Simulation summary

CuMg6CoO8 (P4/mmm, no. 123) / r2SCAN+U / distance to the convex hull 21 meV/atom / electronic density of states at the Fermi level N(EF) 0.06 per eV per atom / unrenormalised electronic heat capacity coefficient 2.2 mJ/(mol K²) / density 4.40 g/cc
Zr2Ni6Rh (C2/m, no. 12) / r2SCAN meta-GGA / distance to the convex hull 39 meV/atom / cohesive energy per atom 5.38 eV per atom / electronic density of states at the Fermi level N(EF) 0.91 per eV per atom / unrenormalised electronic heat capacity coefficient 19.17 mJ/(mol K²) / density 8.92 g/cc
W4Cr9 (R-3m, no. 166) / r2SCAN meta-GGA / distance to the convex hull 255 meV/atom / cohesive energy per atom 4.61 eV per atom / electronic density of states at the Fermi level N(EF) 0.66 per eV per atom / unrenormalised electronic heat capacity coefficient 20.2 mJ/(mol K²) / density 11.81 g/cc / formation energy with SOC 0.257 eV per atom
Y2Ir2Zn (Immm, no. 71) / r2SCAN meta-GGA / distance to the convex hull 0.0 meV/atom / cohesive energy per atom 5.63 eV per atom / electronic density of states at the Fermi level N(EF) 0.47 per eV per atom / unrenormalised electronic heat capacity coefficient 5.55 mJ/(mol K²) / density 10.46 g/cc / formation energy with SOC -0.832 eV per atom
CaGaGe (C2/m, no. 12) / r2SCAN meta-GGA / distance to the convex hull 75 meV/atom / cohesive energy per atom 3.48 eV per atom / electronic density of states at the Fermi level N(EF) 0.23 per eV per atom / unrenormalised electronic heat capacity coefficient 1.59 mJ/(mol K²) / density 4.68 g/cc
NiIrBi6 (C2/m, no. 12) / r2SCAN+rVV10 / distance to the convex hull 24 meV/atom / cohesive energy per atom 3.48 eV per atom / electronic density of states at the Fermi level N(EF) 0.45 per eV per atom / unrenormalised electronic heat capacity coefficient 8.48 mJ/(mol K²) / density 11.24 g/cc / formation energy with SOC 0.052 eV per atom
YNi5Si2 (Immm, no. 71) / r2SCAN meta-GGA / distance to the convex hull 34 meV/atom / cohesive energy per atom 5.18 eV per atom / electronic density of states at the Fermi level N(EF) 0.48 per eV per atom / unrenormalised electronic heat capacity coefficient 9.12 mJ/(mol K²) / density 6.95 g/cc
Sc2RhSi (Amm2, no. 38) / r2SCAN meta-GGA / distance to the convex hull 118 meV/atom / cohesive energy per atom 5.42 eV per atom / electronic density of states at the Fermi level N(EF) 0.66 per eV per atom / unrenormalised electronic heat capacity coefficient 6.24 mJ/(mol K²) / density 5.10 g/cc